Simulation summary

According to MEAM (force field), tetragonal MnFe intermetallic [#123] has a conventional cell volume (Z = 1) of 24.16 Å³ and a volume per atom of 12.08 Å³.

According to r²SCAN+rVV10, rhombohedral Ba2Rh2Zn intermetallic [#166] has a cell volume (hexagonal axes, Z = 3) of 486.1 Å³.

At the r²SCAN+rVV10 level, monoclinic AlTaWO7 (aluminum tantalum tungsten oxide) [#9] shows a volume of the unit cell (40 atoms) of 422.4 Å³.

According to r²SCAN+rVV10, orthorhombic K2LiCaBr5 (potassium lithium calcium bromide) [#36] has a unit cell volume (36 atoms) of 1082 Å³.

According to MACE-MPA-0 (machine-learned potential), hexagonal TaP (tantalum phosphide) [#187] has a conventional cell volume of 30.89 Å³ and a number of formula units Z of 1.

According to SCAN, NaSrP [F-43m] has a volume of the unit cell of 347.8 Å³ and a number of formula units Z of 4.

At the PBEsol level, Hf2VRu [P4/mmm] (remark: not the ground state) shows a unit cell volume of 67.07 Å³ and a number of atoms in the cell of 4.

At the SevenNet-0 (machine-learned potential) level, trigonal Si2CGe [#156] (remark: doubtful: it relaxed to a cell whose proportions differ from the given one's by over 8%) shows a cell volume of 59.11 Å³, a number of atoms in the cell of 4 and a volume per atom of 14.78 Å³.

At the r²SCAN level, cubic Cs4Au3 intermetallic [#220] shows a unit-cell volume of 1262 Å³ and a number of formula units Z of 4.

According to r²SCAN, SrCd11 [I41/amd] has a unit cell volume of 1107 Å³, a number of atoms in the cell of 48 and a volume per atom of 23.06 Å³.

According to MACE-MPA-0 (machine-learned potential), orthorhombic HfMoSi (hafnium molybdenum silicide) [#62] has a unit cell volume (Z = 4) of 198.0 Å³ and a volume per atom of 16.50 Å³.

According to optB88-vdW, orthorhombic Ti3CoPd2Ge3 (titanium cobalt palladium germanide) [#38] has a conventional cell volume of 274.0 Å³ and a number of formula units Z of 2.

At the OFR2 level, Heusler SnMnNi2 [#225] shows a unit cell volume (16 atoms) of 213.8 Å³.

According to r²SCAN, tetragonal Th2Tl intermetallic [#140] has a volume of the conventional unit cell (Z = 4) of 374.9 Å³.

At the PBEsol level, monoclinic KTl2Bi3S6 (potassium thallium bismuth sulfide) [#12] (remark: doubtful: it relaxed to a cell whose proportions differ from the given one's by over 8%) shows a unit cell volume (24 atoms) of 631.1 Å³.

According to HSE06, orthorhombic MgCs2BrCl3 [#71] has a cell volume V (14 atoms) of 472.2 Å³.

At the r²SCAN level, tetragonal TiTa intermetallic [#129] shows a unit cell volume (4 atoms) of 71.28 Å³.

According to r²SCAN, cubic PtIn intermetallic [#221] has a unit-cell volume (2 atoms) of 35.37 Å³ and a volume per atom of 17.69 Å³.

At the HSE06 level, monoclinic ZnBa2O2Cl2 [#12] shows a cell volume of 329.2 Å³ and a number of atoms in the cell of 14.

At the MS-B86bl level, Ti2NbN3 [Immm] shows a volume of the conventional unit cell (12 atoms) of 119.8 Å³.

According to r²SCAN, CsCl-type MgY has a unit cell volume of 55.51 Å³ and a number of formula units Z of 1.

At the r²SCAN+rVV10 level, monoclinic SnHgAg2TeSe3 [#8] shows a unit cell volume (16 atoms) of 461.6 Å³.

At the r²SCAN level, rhombohedral HfCu4Be intermetallic [#160] shows a unit cell volume (hexagonal axes) of 223.2 Å³, a number of formula units Z of 3 and a volume per atom of 12.40 Å³.

According to PBEsol, InAlPAs [P-4m2] has a unit cell volume of 191.9 Å³ and a number of formula units Z of 2.